{"compound": "rock-salt barium monoselenide", "space_group": "Fm-3m, #225", "system": "(001) plane strained biaxially by -0.75%", "method": "DFT-PBEsol", "longitudinal sound velocity v_l (polycrystalline) [km s⁻¹]": 3.791, "transverse wave speed c_T in a polycrystalline solid [km s⁻¹]": 2.140, "θ_D from elastic constants [K]": 217.1}
{"compound": "NiMnSe2", "space_group": "R3m, #160", "method": "DFT-r2SCAN", "ρ_calc [g cm⁻³]": 5.59, "energy above the lowest-energy combination of other phases [meV per atom]": 97, "atomization energy per atom [eV per atom]": 3.77}
{"compound": "hexagonal close-packed palladium", "method": "MEAM (force field)", "bulk modulus B [GPa]": 195, "experimental value": "Pd (phase not stated): bulk modulus = 191.6 GPa (single crystal, 220 K, from cubic single-crystal elastic constants)"}
{"compound": "SmBiO2S", "space_group": "P3m1", "system": "temperature: 300, carriers: holes, doping: 19", "method": "strained cells' stresses (PBEsol)", "longitudinal elastic modulus (AMSET input) [GPa]": 183}